Simulation summary

Calculations on Cs6CoZnCl10 (I-42m) with DFT-PBEsol yield a volume of the unit cell of 1192 Å³, a number of formula units Z of 2 and a volume per atom of 33.10 Å³.

With DFT-r2SCAN, we obtain for BaCu2Ga2 (C2/c) a unit cell volume (20 atoms) of 433.2 Å³.

With PET-OMAD-S (machine-learned potential), we obtain for TaTiWMo (F-43m) a unit cell volume of 255.3 Å³ and a number of atoms in the cell of 16.

With MACE-MPA-0 (machine-learned potential), we obtain for HfVO4 (P21/c) a volume of the conventional unit cell of 138.6 Å³ and a number of formula units Z of 2.

With DFT-r2SCAN, we obtain for Ti7N8 (Fm-3m) a unit-cell volume of 592.8 Å³ and a number of formula units Z of 4.

Calculations on La2Pd2Al (Fdd2) with PET-OMat-S (machine-learned potential) yield a cell volume of 942.3 Å³ and a number of formula units Z of 8.

With rev-vdW-DF2, we obtain for CdGeTeO6 (P-31m) a unit-cell volume of 229.8 Å³ and a number of formula units Z of 2.

Calculations on tolbachite (copper dichloride) with rev-vdW-DF2 yield a cell volume V of 128.6 Å³ and a number of atoms in the cell of 6.

Calculations on NiCo4Pd (P2/m) with DFT-PBEsol yield a unit cell volume (6 atoms) of 67.25 Å³.

With DFT-r2SCAN, we obtain for CuMn2O4 (copper manganite) (I41/amd) a cell volume of 286.7 Å³, a number of atoms in the cell of 28 and a volume per atom of 10.24 Å³.

Calculations on Li4CuPBrCl (Imm2) with DFT-r2SCAN yield a conventional cell volume (Z = 2) of 337.6 Å³.

With r2SCAN+rVV10, we obtain for Ba6Bi3O (Cmc21) a unit cell volume (40 atoms) of 1815 Å³ and a volume per atom of 45.37 Å³.

Calculations on chalcopyrite lithium gallium ditelluride (I-42d) with PET-MAD-S 1.6+D3(BJ) (machine-learned potential) yield a unit cell volume (Z = 4) of 466.6 Å³.

Calculations on CdZn2S2Te (P3m1) with Stillinger-Weber (force field) yield a volume of the unit cell (6 atoms) of 146.6 Å³.

Calculations on VMo (Fd-3m) with DFT-PBEsol yield a unit cell volume of 225.4 Å³ and a number of atoms in the cell of 16.

Calculations on RbLaTl2I6 (R3) with MS1 yield a cell volume V (hexagonal axes) of 1568 Å³ and a number of atoms in the cell of 30.

With MS0, we obtain for NbRu3Si2 (P4/mmm) a cell volume of 80.15 Å³, a number of formula units Z of 1 and a volume per atom of 13.36 Å³.

With DFT-r2SCAN, we obtain for hexagonal La2Ni7 a unit cell volume (36 atoms) of 528.1 Å³.

Calculations on FeAl (iron monoaluminide) (Pm-3m) with DFT-PBE yield a volume of the conventional unit cell (Z = 1) of 23.92 Å³ and a volume per atom of 11.96 Å³.

With DFT-r2SCAN, we obtain for YMnAl (Pnma) a conventional cell volume of 256.2 Å³, a number of formula units Z of 4 and a volume per atom of 21.35 Å³.

With PBE+U, we obtain for CdNi2F8 (I422) a unit cell volume of 289.3 Å³ and a number of formula units Z of 2.

With MACE-MPA-0 (machine-learned potential), we obtain for HfV5 (Cmmm) a unit cell volume of 178.8 Å³ and a number of atoms in the cell of 12.

With DFT-PBEsol, we obtain for BaSi2 (P4332) a unit cell volume of 295.5 Å³, a number of atoms in the cell of 12 and a volume per atom of 24.62 Å³.

Calculations on La5Pd2Au5 (C2/m) with DFT-r2SCAN yield a volume of the unit cell of 615.8 Å³, a number of atoms in the cell of 24 and a volume per atom of 25.66 Å³.

Calculations on SnPbSi2Ge4 (Cm) with DFT-PBE yield a cell volume (Z = 2) of 420.7 Å³.

With DFT-r2SCAN, we obtain for Ca5Y4O11 (C2/m) a conventional cell volume of 564.0 Å³, a number of atoms in the cell of 40 and a volume per atom of 14.10 Å³.

Calculations on SeBr4 (selenium(IV) bromide) (P212121) with DFT (LDA) yield a unit-cell volume (20 atoms) of 530.8 Å³ and a volume per atom of 26.54 Å³.

Calculations on ThCoSn (P-62m) with DFT-r2SCAN yield a conventional cell volume of 188.9 Å³ and a number of formula units Z of 3.

With PET-MAD-S 1.6 (machine-learned potential), we obtain for Ge3SiO8 (R-3) a conventional cell volume (hexagonal axes) of 298.3 Å³ and a number of atoms in the cell of 36.

With DFT-r2SCAN, we obtain for Cs2CdS2 (Ibam) a cell volume V of 705.6 Å³ and a number of atoms in the cell of 20.

With DFT-PBEsol, we obtain for Ti3Ni4Ge2Sn2 (Immm) a cell volume V (22 atoms) of 330.3 Å³.

With DFT-PBEsol, we obtain for B1 barium monoselenide a cell volume of 281.0 Å³ and a number of atoms in the cell of 8.